MACE-MPA-0 (machine-learned potential) gives Ir5Mn [P2/m] a unit cell volume (6 atoms) of 84.99 Å³.
vdW-DF-cx predicts that C11b niobium disilicide has a volume of the unit cell (6 atoms) of 88.27 Å³.
r2SCAN predicts that Pd2YCa [Fm-3m] has a cell volume V (Z = 4) of 340.5 Å³.
r2SCAN+rVV10 predicts that Ga2Mg2Se2S3 [P-3m1] has a unit cell volume (9 atoms) of 191.8 Å³.
r2SCAN+D3(BJ) predicts that AsCl3 (arsenic trichloride) [R-3] has a cell volume (hexagonal axes) of 717.4 Å³ and a number of formula units Z of 6.
r2SCAN predicts that Zn3Ni4Mn [R-3m] has a cell volume V (hexagonal axes, 24 atoms) of 282.0 Å³.
HSEsol predicts that IrSi3 (iridium trisilicide) [P6_3mc] has a unit cell volume (8 atoms) of 119.8 Å³.
OFR2 predicts that SnSe3 [P4/nmm] has a unit cell volume of 200.2 Å³ and a number of formula units Z of 2.